CuAgI2 (I-42d) | HSE06+D3 | unit-cell volume 477.6 Å³ | number of formula units Z 4
BiBaLi (P-62m) | r²SCAN+rVV10 | unit cell volume 300.6 Å³ | number of formula units Z 3
1T-hafnium disulfide (P-3m1) | r²SCAN+D3(BJ) | unit cell volume 67.05 Å³ | number of formula units Z 1
spinel V2CuS4 | revPBE+D3 | cell volume (Z = 8) 894.9 Å³
AlCsC2S6 (R-3) | r2SCAN meta-GGA | unit cell volume (hexagonal axes, Z = 3) 735.7 Å³
AlNi14P (P4/mmm) | r2SCAN meta-GGA | cell volume (16 atoms) 169.4 Å³
sodium hexafluorophosphate (NaPF6) (P6322) | r²SCAN+rVV10 | cell volume V 721.0 Å³ | number of atoms in the cell 48
NaK2P (Cmcm) | r2SCAN meta-GGA | unit cell volume 484.1 Å³ | number of atoms in the cell 16 | volume per atom 30.25 Å³
InGdN2 (R-3m) | PET-OMat-S (machine-learned potential) | volume of the unit cell (hexagonal axes, 12 atoms) 171.1 Å³ | volume per atom 14.26 Å³
LaHg3Si (Fmm2) | HSE06 hybrid DFT | volume of the unit cell (Z = 4) 470.5 Å³
GaScO3 (R3c) | r2SCAN meta-GGA | volume of the unit cell (hexagonal axes) 318.0 Å³ | number of formula units Z 6 | volume per atom 10.60 Å³
MgPb2S2Se (Immm) | HSE06 hybrid DFT | conventional cell volume 292.9 Å³ | number of formula units Z 2